According to r2SCAN meta-GGA, 155Gd Mössbauer spectroscopy of orthorhombic CaGdGa3O7 in Cmm2 has a gadolinium isomer shift δIS (rel. to source in SmPd3 matrix) of 0.58 mm/s, an e²qQ for Gd of -10.75 mm/s, a principal component of the electric field gradient at the gadolinium site of -24.4 ×10²¹ V/m² and an asymmetry parameter of the electric field gradient at Gd of 0.02.
According to r2SCAN meta-GGA, 155Gd Mössbauer spectroscopy of rhombohedral Gd6UO12 has a gadolinium isomer shift δIS (rel. to source in SmPd3 matrix) of 0.53 mm/s, an e²qQ for Gd of -9.16 mm/s, a principal component of the electric field gradient at the gadolinium site of -20.8 ×10²¹ V/m² and an asymmetry parameter of the electric field gradient at Gd of 0.36.